Calculated properties

| compound | space group | case | functional | result |
|---|---|---|---|---|
| CuNi5 | P-6m2 | - | r²SCAN | E_form 0.05 eV atom⁻¹ |
| CoY4Te | Pnma | - | r²SCAN | ⟨V_Bader⟩(Y) 21.0 Å3; ⟨V_Bader⟩(Co) 33.7 Å3; ⟨V_Bader⟩(Te) 39.9 Å3 |
| Ti2TaHfN4 | Cmmm | at the lattice parameters of HfZrTi2N4 | rSCAN | density of states N(E) averaged over approximately EF ± 0.2 eV 0.443 states/eV per atom |
| CaRb6Te4 | P63mc | - | r2SCAN+rVV10 | average Rb Bader charge 0.77 e; average Ca Bader charge 1.42 e; average Te Bader charge -1.51 e |
| Al4Au4Sr3 | I-43m | - | r²SCAN | C11 120 GPa; C12 43.7 GPa; C44 9.0 GPa |
| Be2CuCsF8 | R-3 | - | r2SCAN shifted to the HSE06 gap | long-wavelength refractive index 1.54; optical dielectric constant 2.38; real refractive index (589 nm) 1.60; long-wavelength Δn 0.029; birefringence at 589 nm 0.045; Abbe value 9.6 |
| CdLa2MnO6 | R-3 | - | HSE06 | net spin moment 0.30 μB per atom |
| TiLi2K2Se4 | C222 | at the lattice parameters of K2Li2TiTe4 | RS-DDH+SOC | calculated Eg (direct) 3.948 eV |